DFT results

At the PBEsol+DMFT level, TiCo5Ge4 (space group P4/mmm) shows a Sommerfeld coefficient γ of 47.20 mJ/(mol K²).

According to r2SCAN+U, SrCeI4 (space group C2/c) has an E above hull of 0.0 meV per atom, a D(E_F) of 0.50 per eV per atom, a bare Sommerfeld coefficient of 7.14 mJ/(mol K²), a density of 5.08 g/cm3 and a density of states at the Fermi level with spin-orbit coupling of 0.49 per eV per atom.

At the PBEsol+DMFT level, Ba2TcS4 (space group I4/mmm) shows a Sommerfeld coefficient γ of 13.391 mJ/(mol K²).

According to r2SCAN meta-GGA, amorphous Co59B26Fe15 (remark: a learned potential made the glass) has a lattice vibrational entropy at 300 K of 2.84 k_B per atom and a zero-point vibrational energy of 53.1 meV per atom.